Calculated properties

At the HSE06 with spin–orbit coupling level, valence-band holes in Al₆C₃N₂ in No. 166 shows a maximum PF/τ at room temperature of 11 ×10¹⁰ W/(m K² s), a maximum PF/τ at 600 K of 21 ×10¹⁰ W/(m K² s) and a maximum PF/τ at 900 K of 31 ×10¹⁰ W/(m K² s).
According to r2SCAN+U, RbGdFeO₃ in No. 11 has a largest sphere-integrated spin magnetisation of 6.84 μ_B and an energy of the lowest competing magnetic order relative to the lowest altermagnetic order of -13 meV per magnetic atom.
According to r2SCAN+rVV10 with HSE06 band edges, Cr on Al's site in Al2TeSe2 in I41md has an E(1+/0) - E_VBM of 0.32 eV, a donor ionization energy (1+/0) of 2.96 eV, an acceptor ionization energy (0/1-) of 1.37 eV, an E_CBM - E(0/1-) of 1.92 eV, an E(1-/2-) - E_VBM of 2.71 eV and an E_CBM - E(1-/2-) of 0.58 eV.
At the r²SCAN level, Sr2TaO4 in I4/mmm shows a calculated band gap of 0.00 eV.
According to LDA, Y2ZnGeO6 in R-3 has a ΔHf of -2.95 eV per atom.
At the r²SCAN level, Li₃ScTi₂Se₆ in No. 12 shows a density of electronic states at εF of 0.089 per eV per atom.
At the r²SCAN level, Sr2PuZrN4 in P2/m shows a calculated band gap of 0.00 eV.
At the r2SCAN+rVV10 level, the (10-1) surface of C4H7N8NaO3 in P-1 (ending in 2 N over Na) shows a Δz of surface N (positive away from the slab center) of -0.20 Å.
According to HSE06 with spin–orbit coupling, valence-band holes in zinc indium telluride (ZnIn₂Te₄) in No. 111 has a Seebeck coefficient S at T = 600 K and doping concentration 1e+18 cm⁻³ of 532 μV/K, a Seebeck coefficient S at T = 600 K and doping concentration 1e+19 cm⁻³ of 342 μV/K, a Seebeck coefficient S at T = 600 K and doping concentration 1e+20 cm⁻³ of 188 μV/K and a Seebeck coefficient S at T = 600 K and doping concentration 1e+21 cm⁻³ of 78 μV/K.
At the r²SCAN level, CrNi₁₂Ge₃ in No. 123 shows a Cr 3d projected DOS at the Fermi level (states/eV per Cr atom) of 0.94, a Ni 3d projected DOS at the Fermi level (states/eV per Ni atom) of 0.66, a Ge 4s projected DOS at the Fermi level (states/eV per Ge atom) of 0.018 and a Ge 4p projected DOS at the Fermi level (states/eV per Ge atom) of 0.099.
At the HSE06+BSE level, lithium rubidium molybdate (RbLiMoO₄) in No. 159 (biaxial ε∥ = +0.5%, (0001) plane) shows an EB of the lowest-lying direct exciton of 3.203 eV, an EX (lowest bright state) of 4.183 eV and a refractive index n at 589 nm with electron-hole interaction of 1.718.
At the r2SCAN+U level, a randomly mixed alloy of LuNi₀.₇₅Mn₀.₂₅O₃ in No. 62 shows a ΔHf of -2.65 eV per atom.
According to r2SCAN+rVV10, RaCmCl₅ in No. 15 (remark: Two compounds that might be among its lowest competing phases, Ra4Cm3Cl16 (structure by analogy, space group R-3, with 46 atoms in its primitive cell) and Ra9Cm6Cl34 (structure by analogy, space group I4/m, with 49 atoms in its primitive cell), went uncalculated, so the energy above the hull may be too low) has an energy above the convex hull of 0.0 meV/atom.
At the r²SCAN level, TbAl₂Ge₂ in No. 164 shows a shear elastic modulus of 40.7 GPa, a Young's modulus (Y) of 104 GPa, a Poisson ratio of 0.28, a density of 5.74 g cm⁻³, a bulk modulus (K) of 79.1 GPa and a universal anisotropy factor AU of 1.1.
According to r²SCAN, BaTa(PO₄)₂ in No. 12 has an elastic modulus c11 of 80.5 GPa, an elastic modulus c12 of 51.5 GPa, an elastic modulus c13 of 29.2 GPa, an elastic modulus c22 of 150 GPa, an elastic modulus c23 of 85.6 GPa and an elastic modulus c33 of 110 GPa.
At the HSE level, Mg₂TiNbO₅N in No. 61 shows a calculated band gap of 3.62 eV.